r²SCAN+rVV10 run on tetragonal OTeTh in P4/nmm, tetragonal finished: cv at 298 K = 0.182 J/g·K
r²SCAN run on tetragonal ErOs₂Si₂ in I4/mmm, tetragonal finished: plasma frequency along the a axis = 4.5 eV, ωp (E ∥ c) = 5.5 eV